With r2SCAN, we obtain for La4Pd3Sn (space group Pmm2) a real dielectric function ε1(633 nm) of -1.4 and an ε2 at 633 nm of 15.
Calculations on ScPdPt (space group Cmcm) with r2SCAN yield a real dielectric function ε1(633 nm) of 2.1 and an ε2 at 633 nm of 16.